Simulation summary

| Compound | Symmetry | Theory | Result |
|---|---|---|---|
| monoclinic C17H16O3 | No. 4 | r2SCAN + SOC | SOC-induced valence-band spin splitting 0.00 meV; spin splitting Δ_CB 0.00 meV |
| KAc2PaSe6 | R3 | r2SCAN + SOC | SOC-induced valence-band spin splitting 51 meV; VB spin-splitting coefficient α 0.30 eV Å; spin splitting Δ_CB 32 meV |
| La2B8O15 | P2/c | r2SCAN + SOC | SOC-induced valence-band spin splitting 0.00 meV; VB spin-splitting coefficient α 0.00 eV Å; spin splitting Δ_CB 0.00 meV; spin-splitting parameter α of the conduction band 0.00 eV Å |
| orthorhombic PbO | No. 39 | r2SCAN + SOC | SOC-induced valence-band spin splitting 0.00 meV; spin splitting Δ_CB 170 meV |
| tetragonal BaSrTi2O6 | No. 123 | r2SCAN + SOC | SOC-induced valence-band spin splitting 0.00 meV; VB spin-splitting coefficient α 0.00 eV Å; spin splitting Δ_CB 0.00 meV; spin-splitting parameter α of the conduction band 0.00 eV Å |
| low-temperature Ag7PS6 argyrodite | - | r2SCAN + SOC | SOC-induced valence-band spin splitting 0.00 meV; VB spin-splitting coefficient α 0.11 eV Å; spin splitting Δ_CB 0.00 meV |
| orthorhombic K2SnCl4·H2O | No. 62 | r2SCAN + SOC | SOC-induced valence-band spin splitting 0.00 meV; VB spin-splitting coefficient α 0.00 eV Å; spin splitting Δ_CB 0.00 meV; spin-splitting parameter α of the conduction band 0.00 eV Å |
| pseudowollastonite-type SrGeO3 | - | r2SCAN + SOC | SOC-induced valence-band spin splitting 0.00 meV; VB spin-splitting coefficient α 0.00 eV Å; spin splitting Δ_CB 0.00 meV; spin-splitting parameter α of the conduction band 0.00 eV Å |
| Cd2GeI6 | R-3m | r2SCAN + SOC | SOC-induced valence-band spin splitting 0.00 meV; VB spin-splitting coefficient α 0.00 eV Å; spin splitting Δ_CB 0.00 meV; spin-splitting parameter α of the conduction band 0.00 eV Å |
| trigonal TlAgSnF6 | No. 149 | r2SCAN + SOC | SOC-induced valence-band spin splitting 60 meV; spin splitting Δ_CB 0.00 meV; spin-splitting parameter α of the conduction band 0.06 eV Å |